With hybrid DFT (HSE06), we obtain for monoclinic ZrIBr (P2_1/m) a calculated band gap Eg of 0.60 eV.

Calculations on tetragonal ordered Sr0.5Ca0.5Te2 (P4/nbm) with r2SCAN+rVV10 yield an rms atomic displacement of strontium per Cartesian direction at 0 K of 0.046 Å, an rms atomic displacement of calcium per Cartesian direction at 0 K of 0.056 Å and an rms atomic displacement of tellurium per Cartesian direction at 0 K of 0.042 Å.

Calculations on tetragonal Y2ScPdO (P4/mmm) with DFT (r2SCAN) yield a reflectivity for light of wavelength 450 nm of 37 %, a reflectivity for light of wavelength 550 nm of 54 %, a reflectivity for light of wavelength 633 nm of 45 % and a reflectivity for light of wavelength 650 nm of 43 %.

Calculations on tetragonal SrAl2Te4 (I422) (-1.5% (001) biaxial strain) with DFT-PBEsol yield a lowest ω_opt(Γ) (< 0 if imaginary) of 37.55 cm-1, a mean electronic dielectric constant ε∞ of 8.309 and an orientationally averaged refractive index in the long-wavelength limit of 2.882.

With DFT (r2SCAN), we obtain for triclinic Ba5Ti2N6 (P-1) (at a temperature of 600 K) a phonon frequency at 50% of cumulative κ_lat (grain size 100 nm) of 42 cm-1 and a phonon frequency at 90% of cumulative κ_lat (grain size 100 nm) of 397 cm-1.

Experimentally, Na2B4O7 (amorphous) has a density of 2.4 g/cm³. With DFT (r2SCAN), we obtain for gamma-Na2B4O7 (P-1) a hull distance of 0.0 meV per atom, a cohesive energy (E_coh) of 6.13 eV atom⁻¹ and a density ρ of 2.54 g/cm³.

With DFT (r2SCAN), we obtain for rhombohedral FrIF2 (R-3m) a hull distance of 0.0 meV per atom, a density ρ of 4.62 g/cm³ and a formation energy per atom including spin-orbit coupling of -1.970 eV atom⁻¹.

Calculations on monoclinic Ba2MnF7 (P2_1/c) with r2SCAN+U yield a cell volume per atom of 15.1 Å³ per atom.

Calculations on YScOSe2 (P4/nmm) with DFT (r2SCAN) yield a Pugh's ductility index (B/G) of 2.24, a longitudinal speed of sound of 5.04 km s⁻¹, a transverse acoustic velocity of 2.67 km s⁻¹, a vm of 2.98 km s⁻¹, a Debye temperature of 323 K and a κph,min of 0.77 W m⁻¹ K⁻¹.

Calculations on electron self-trapping in monoclinic Sr4Cu2O7 (P2_1/c) with DFT (r2SCAN) yield a trapping energy of 0.13 eV, an Ec − Et of 0.39 eV and a lattice distortion energy of 0.26 eV.

With DFT (r2SCAN), we obtain for Sr2Au4Al3Ge (P-4m2) a resistivity–mean free path product along the worst axis of 100 ×10⁻¹⁶ Ω m².

Calculations on aluminum-site cerium (Ce_{Al}) in amorphous aluminum-oxygen (40 at.% Al and 60 at.% O) (site-averaged) with hybrid DFT (HSE06) (remark: this method failed its lab check; a learned potential made the glass; the carrier often lies away from the defect; often metastable) yield a transition level ε(0/-) measured from the VBM of 5.57 eV and a transition level ε(0/-) measured down from the CBM of -0.11 eV.